Calculated properties

formula & space group & functional & cell volume (hexagonal axes, 27 atoms) [Å³] \\
\hline
ScMg2Ti4C2 & R-3m & r2SCAN meta-GGA & 440.1 \\